r²SCAN+U gives NiCaSi2O6 clinopyroxene a magnetization M of 0.00 μB per atom.
r2SCAN gives cubic BiInCs2I6 (space group Fm-3m) ((111)-plane biaxial strain: +1.5%) an E_strain of 1.050 meV/atom and an avg. in-plane stress (+ = tension) of 0.236 GPa.
r2SCAN gives a (111)-oriented monoclinic Rh5Al3Mn2Be2Se16 surface (space group P2/m) (remark: may be polar) a specific surface energy of 0.78 J m-2.
r²SCAN+rVV10 with HSE06 band edges predicts that a cobalt substitutional on zinc (Co_Zn) in monoclinic ZnCd2Te3 (space group Cc) has a zero-phonon line for hole capture in charge state -1 of 1.44 eV, a reorganisation energy λ for hole capture by a centre of charge -1 of 0.16 eV, an avg. phonon energy (h⁺ capture at q = -1) of 14 meV, a Huang–Rhys factor S (lower bound, hole capture, q = -1) of 11.7, a classical hole capture barrier (q = -1) of 2.54 eV and a photoluminescence peak energy for radiative recombination of a valence-band hole with the defect in charge state -1 of 1.28 eV.
MACE-MPA-0 (machine-learned potential) gives tetragonal PbAg2SiO4 (space group I-4) a lowest Γ-point phonon frequency excluding acoustic modes (imaginary reported as negative) of -41.99 cm^-1.
PBEsol predicts that tetragonal CuAgPt (space group I4mm) has an electrical resistivity at 300 K of 3.2 μΩ cm.
r²SCAN+rVV10 gives orthorhombic InBiBa2Se5 (space group Cmc2_1) a G-modulus of 21 GPa and a Young's modulus of 54 GPa.
r2SCAN predicts that SrPtNpO6 (space group P-31c) has a μ_0M_s of 0.086 T.
r²SCAN+U shifted to the HSE06 gap predicts that Tl3Co(NO2)6 (space group Fm-3) has a static refractive index n(0) of 2.02, an electronic contribution to the dielectric constant of 4.10, an index of refraction n for 589 nm light of 2.14, an Abbe coefficient of 10, an absorption threshold for vertical transitions at α = 1 μm⁻¹ of 3.08 eV and a calculated E_onset − Eg of 0.17 eV.
r2SCAN gives ScTi2N3 (space group Immm) (remark: without LO-TO splitting) a highest-frequency Γ mode without LO–TO splitting of 608 cm^-1.
r2SCAN gives monoclinic Pt2As (space group C2/m) an unscreened Drude plasma frequency ħω_p of 5.23 eV, a minimum unscreened plasma energy over polarizations of 4.14 eV, a lowest plasmon energy of 19.45 eV, a LSPR quality factor −ε′/ε″ (λ = 633 nm) of 0.28, a solar absorptivity of the opaque material of 37 % and a T_lum (film thickness 10 nm) of 25 %.
r²SCAN+rVV10 shifted to the HSE06 gap gives tetragonal InRb4SbBr12 (space group P4/mmm) a refractive index at 589 nm (E ⊥ c) of 1.64 and an index of refraction along c at a wavelength of 589 nm of 1.61.
HSE06 predicts that monoclinic V2NaO6H (space group C2/c) has a calculated Eg^dir of 4.65 eV and a calculated energy gap including spin-orbit interaction of 4.60 eV.
r2SCAN gives tetragonal Zn4Ba (space group I4/mmm) a Drude plasma energy ħΩ_p of 4.92 eV, a Fermi velocity vF (rms) of 5.96 ×10⁵ m/s, a ρ0λ product of 13.7 ×10⁻¹⁶ Ω m², a lowest free-carrier plasma energy of 4.38 eV, an ωp,max of 5.17 eV and an electrical resistivity times electron mean free path (ρ·λ) for transport along the best axis of 12.2 ×10⁻¹⁶ Ω m².
r²SCAN+rVV10 with HSE06 band edges gives rhombohedral Al4C3(0001) deposited on cubic AgBr(100) a valence band offset Ev(film) − Ev(substrate) of 0.113 eV and a conduction band offset Ec(film) − Ec(substrate) of 0.312 eV.
PBEsol predicts that rhombohedral Ga5In3P2As6 (space group R3m) ((0001)-plane biaxial strain: +1.6%) has a lowest Γ-point phonon frequency excluding acoustic modes (imaginary reported as negative) of 26.29 cm^-1.